According to r2SCAN meta-GGA, CoMn3ScZr in P6_3mc (remark: the magnetic order is undecided) has a total spin moment of 2.75 μB/formula unit.
According to mBEEF, CrLa2MgO6 in R-3 (remark: another spin order may be lower) has a magnetic moment of 2.0 μB per formula unit.
According to r2SCAN meta-GGA, TiMnGa2 in P4/mmm (remark: the magnetic order is undecided) has a total magnetic moment of 3.31 μB per formula unit.
At the WC level, titanium aluminide (TiAl) in P-6m2 (remark: doubtful) shows a magnetic moment per formula unit of 0.00 μB.
According to r2SCAN meta-GGA, MnPd3Zn2 in P4/mmm has a net moment m per formula unit of 0.00 Bohr magnetons.
According to HSE06 hybrid DFT, moissanite-6H (silicon carbide) has a total spin moment of 0.00 μB/formula unit.
According to DFT (PBEsol), Cu4LuO8Y in I-4 (remark: another spin order may be lower) has a magnetic moment of 1.70 μB/formula unit.
At the r2SCAN meta-GGA level, Ga3Nb in I4/mmm shows a total magnetic moment of 0.00 μB per formula unit.
According to r2SCAN meta-GGA, BPdZr in Pmmm has a total magnetic moment of 0.00 μB per formula unit.
At the r2SCAN+rVV10 level, La2O2Sn in I4/mmm shows a net magnetic moment of 0.00 μB per formula unit.
At the r2SCAN+rVV10 level, FeGaLa2N4 in C2 shows a magnetic moment of 0.00 μB per formula unit.
At the r2SCAN meta-GGA level, O6RuTiY in Pna2_1 shows a total magnetic moment per formula unit of 0.00 μB.
At the revPBE level, orthoferrite ytterbium ferrite in Pnma (remark: in its own antiferromagnetic order) shows a magnetic moment of 0.00 μB per formula unit.
According to r2SCAN meta-GGA, CdSi7Sr4 in P-6m2 has a net moment of 0.00 μB/formula unit.
According to TM, Fe3PtN in Pm-3m has a magnetic moment per formula unit of 8.25 μB.
According to BEEF-vdW, FePdS2 in P-6m2 (remark: another spin order may be lower) has a magnetic moment of 1.97 μB/formula unit.
According to DFT (PBEsol), normal spinel magnesium orthotitanate has a total magnetic moment of 0.00 μB per formula unit.
At the r2SCAN0 level, ferberite (iron(II) tungstate) in P2/c (remark: in its own antiferromagnetic order) shows a net magnetic moment of 0.00 μB/formula unit.
According to r2SCAN+rVV10, CaZnAsF in R-3m has a net magnetic moment of 0.00 μB/formula unit.
At the HSE06 hybrid DFT level, Ni2Si2V in I4/mmm (remark: another spin order may be lower) shows a magnetic moment per formula unit of 1.11 μB.
According to r2SCAN meta-GGA, K3BiO3 in P213 has a net magnetic moment of 0.00 μB/formula unit.
According to HSE12, ErPPt in F-43m (remark: another spin order may be lower) has a total magnetic moment per formula unit of 3.00 μB.
At the r2SCAN meta-GGA level, MgGeTeO6 in P312 shows a magnetic moment of 0.00 μB per formula unit.
According to r2SCAN+rVV10, GaCH3Te in P312 has a total spin moment of 0.00 μB per formula unit.
At the r2SCAN meta-GGA level, CeIn7Pt2 in I4/mmm shows a net moment per formula unit of 0.00 μB.
At the r2SCAN meta-GGA level, Cu2CoSe4 in Imma shows a total spin moment of 0.00 μB/formula unit.
At the DFT-LDA level, AlCo2 in P-3m1 shows a magnetic moment of 2.07 μB per formula unit.
At the r2SCAN+rVV10 level, Br4MgRb2 in I4/mmm shows a magnetic moment of 0.00 μB/formula unit.
At the r2SCAN+rVV10 level, BaRh2Sb2 in I4/mmm shows a magnetic moment of 0.00 μB/formula unit.
According to r2SCAN meta-GGA, LaNO4Th2 in R3m has a total magnetic moment of 0.00 μB per formula unit.
At the r2SCAN meta-GGA level, O6PdRhTe in P-31c shows a total spin moment of 0.00 μB/formula unit.
At the r2SCAN meta-GGA level, Ni6GeSb in Fm-3m shows a total spin moment per formula unit of 0.00 μB.